Calculated properties

ScN (P6̄m2, No. 187) was studied in PBEsol, where its cell volume V equals 22.88 Å³ and its number of formula units Z equals 1. Within r²SCAN+U, CsRb₃V₄F₁₂ (P6₃/mmc, No. 194) is found to have a cell volume V of 612.4 Å³ and a number of formula units Z of 2. magnesite (MgCO3) (R-3c) was studied in revTPSS, where its cell volume V (hexagonal axes, Z = 6) equals 282.0 Å³. Within PET-OMat-S (machine-learned potential), LuPO₄ (P6₂22, No. 180) is found to have a cell volume V of 247.2 Å³ and a number of atoms in the cell of 18. TaRu3Si2 (P4/mmm) was studied in PET-OMat-S (machine-learned potential), where its cell volume V equals 82.19 Å³ and its number of atoms in the cell equals 6. Cd3Hg3S4Te2 (P3m1) was studied in Stillinger-Weber (force field), where its cell volume V equals 330.2 Å³ and its number of formula units Z equals 1. Within PET-OMat-S (machine-learned potential), LaNi₂Ga (P6₃/mmc, No. 194) is found to have a cell volume V (8 atoms) of 146.8 Å³. Ag2LiAsSe4 (I-4) was studied in r2SCAN, where its cell volume V equals 402.8 Å³ and its number of formula units Z equals 2.